Simulation summary

formula & space group & functional & result \\
\hline
V3Pd4 & #191 & r2SCAN & CIELAB lightness 82; CIELAB a* (+ red, − green) 0.00; color parameter b* 0.00; chroma (C*_ab) 0.00 \\
BaCaZn2Ga2 & #164 & r2SCAN & D_calc 5.120 g/cm^3; mean nearest-neighbour (NN) spacing 2.868 Å; unit-cell parameter a 4.575 Å; unit cell dimension c 8.009 Å; Ca-site bond length averaged over the 12 nearest neighbours 3.058 Å \\
Y2ScP3 & #139 & r2SCAN & plasma frequency 1.93 eV; rms band velocity at the Fermi level 6.10 ×10⁵ m/s; ρ_0 × λ 82.2 ×10⁻¹⁶ Ω m²; lowest plasma frequency ω_p 1.88 eV; maximum Drude plasma frequency 2.04 eV; electrical resistivity times electron mean free path (ρ·λ) for transport along the best axis 72.4 ×10⁻¹⁶ Ω m² \\
DyZnGa & P63/mmc & r2SCAN & real permittivity ε′ at 633 nm -4.9; ε″(633 nm) 13 \\